Simulation summary

1. Zr2MnCo4SnSb2 (#156), pair: Sb Sn: a learned potential, in random cells that it relaxed and DFT didn't E_ord (MLIP energies, cells relaxed with the MLIP and not DFT) 14 meV atom⁻¹